Calculated properties

compound & space group & method & remark & result \\
\hline
Pd$_2$ZnSi & Cmcm & DFT-r2SCAN & - & unit cell volume 227.7 Å³; number of formula units Z 4; volume per atom 14.23 Å³ \\
TiVB2 & Pm & DFT-PBEsol & doubtful: it relaxed to a cell whose proportions differ from the given one's by over 8% & unit-cell volume (Z = 1) 38.31 Å³ \\
BeSc$_2$P$_2$S & P$\bar{6}$m2 & DFT-PBE & - & unit cell volume 128.0 Å³; number of atoms in the cell 6 \\
Ti$_2$In$_2$N & R$\bar{3}$m & DFT-r2SCAN & - & cell volume V (hexagonal axes, Z = 3) 244.2 Å³ \\
MoNi$_3$As$_3$ & Pmmn & r2SCAN+rVV10 & - & cell volume V (14 atoms) 193.3 Å³; volume per atom 13.81 Å³ \\
AuBe5-type HfNi$_5$ & - & DFT (LDA) & - & conventional cell volume (Z = 4) 276.8 Å³ \\
CoCuBe2 & P4/mmm & DFT-r2SCAN & - & volume of the unit cell 36.28 Å³; number of formula units Z 1; volume per atom 9.070 Å³ \\
VI2Br & C2/m & r2SCAN+rVV10 & - & volume of the conventional unit cell 528.0 Å³; number of atoms in the cell 16; volume per atom 33.00 Å³ \\